First-principles data

| crystal | space group | method | result | lab value |
|---|---|---|---|---|
| Ni₃Ga₄ | Cmmm | a learned potential, quasi-harmonic to first order, on a structure that the potential relaxed and DFT didn't | average linear thermal expansion coefficient at 300 K (machine-learning potential) 14.5 10⁻⁶/K; thermodynamic Grüneisen parameter at 300 K computed with a machine-learned interatomic potential 2.08; (∂P/∂T)_V at 300 K from a machine-learned interatomic potential 6.12 MPa/K; axial thermal expansivity along a at T = 300 K using a machine-learned force field 14.0 10⁻⁶/K; linear thermal expansivity parallel to b at T = 300 K (machine-learned force field) 10.7 10⁻⁶/K; αc (300 K, MLIP) 19.0 10⁻⁶/K | - |
| La₂SmNb₃O₁₂ | I4₁/amd | a learned potential, quasi-harmonic to first order, on a structure that the potential relaxed and DFT didn't | average linear thermal expansion coefficient at 300 K (machine-learning potential) 1.9 10⁻⁶/K; average coefficient of linear thermal expansion between 300 and 1000 K from a machine-learned interatomic potential 2.7 10⁻⁶/K; thermodynamic Grüneisen parameter at 300 K computed with a machine-learned interatomic potential 0.34; (∂P/∂T)_V at 300 K from a machine-learned interatomic potential 0.69 MPa/K; axial thermal expansivity along a at T = 300 K using a machine-learned force field -1.6 10⁻⁶/K; linear thermal expansivity parallel to b at T = 300 K (machine-learned force field) -1.6 10⁻⁶/K | - |
| ZrCoBi | F4̄3m | PET-OMAD, quasi-harmonic to first order (on a structure that the potential relaxed and DFT didn't) | average linear thermal expansion coefficient at 300 K (machine-learning potential) 9.2 10⁻⁶/K; average coefficient of linear thermal expansion between 300 and 1000 K from a machine-learned interatomic potential 9.6 10⁻⁶/K; thermodynamic Grüneisen parameter at 300 K computed with a machine-learned interatomic potential 1.71; axial thermal expansivity along a at T = 300 K using a machine-learned force field 9.2 10⁻⁶/K; linear thermal expansivity parallel to b at T = 300 K (machine-learned force field) 9.2 10⁻⁶/K; αc (300 K, MLIP) 9.2 10⁻⁶/K | - |
| Sm₂CuCoO₆ | R3̄ | a learned potential, quasi-harmonic to first order, on a structure that the potential relaxed and DFT didn't | average linear thermal expansion coefficient at 300 K (machine-learning potential) 17.3 10⁻⁶/K; thermodynamic Grüneisen parameter at 300 K computed with a machine-learned interatomic potential 2.84; (∂P/∂T)_V at 300 K from a machine-learned interatomic potential 8.84 MPa/K; axial thermal expansivity along a at T = 300 K using a machine-learned force field 6.2 10⁻⁶/K; linear thermal expansivity parallel to b at T = 300 K (machine-learned force field) 6.2 10⁻⁶/K; αc (300 K, MLIP) 39.4 10⁻⁶/K | - |
| Li₂Ti₂CO₂ | R3̄m | PET-OMAD, quasi-harmonic to first order (on a structure that the potential relaxed and DFT didn't) | average linear thermal expansion coefficient at 300 K (machine-learning potential) 12.3 10⁻⁶/K; axial thermal expansivity along a at T = 300 K using a machine-learned force field 9.7 10⁻⁶/K; linear thermal expansivity parallel to b at T = 300 K (machine-learned force field) 9.7 10⁻⁶/K; αc (300 K, MLIP) 17.6 10⁻⁶/K | - |
| MgIrAl | F4̄3m | a learned potential, quasi-harmonic to first order, on a structure that the potential relaxed and DFT didn't | average linear thermal expansion coefficient at 300 K (machine-learning potential) 8.6 10⁻⁶/K; average coefficient of linear thermal expansion between 300 and 1000 K from a machine-learned interatomic potential 9.4 10⁻⁶/K; thermodynamic Grüneisen parameter at 300 K computed with a machine-learned interatomic potential 1.36; (∂P/∂T)_V at 300 K from a machine-learned interatomic potential 2.87 MPa/K; axial thermal expansivity along a at T = 300 K using a machine-learned force field 8.6 10⁻⁶/K; linear thermal expansivity parallel to b at T = 300 K (machine-learned force field) 8.6 10⁻⁶/K | - |
| CaWO₄ | P2/c | a learned potential, quasi-harmonic to first order, on a structure that the potential relaxed and DFT didn't | average linear thermal expansion coefficient at 300 K (machine-learning potential) 13.9 10⁻⁶/K; average coefficient of linear thermal expansion between 300 and 1000 K from a machine-learned interatomic potential 15.3 10⁻⁶/K; thermodynamic Grüneisen parameter at 300 K computed with a machine-learned interatomic potential 1.21; (∂P/∂T)_V at 300 K from a machine-learned interatomic potential 2.95 MPa/K | CaWO4 (scheelite, I41/a): linear thermal expansion coefficient = 14.1 10⁻⁶/K (polycrystal, 298 to 1123 K, dilatometry); CaWO4 (tetragonal, I41/a): Grüneisen parameter = 1.248 (293 K, Hill average of single-crystal elastic constants) |
| Ni3Tl2S2 | R-3m | PET-OMat, quasi-harmonic to first order (on a structure that the potential relaxed and DFT didn't) | average linear thermal expansion coefficient at 300 K (machine-learning potential) 27.5 10⁻⁶/K; axial thermal expansivity along a at T = 300 K using a machine-learned force field 13.0 10⁻⁶/K; linear thermal expansivity parallel to b at T = 300 K (machine-learned force field) 13.0 10⁻⁶/K; αc (300 K, MLIP) 56.4 10⁻⁶/K | - |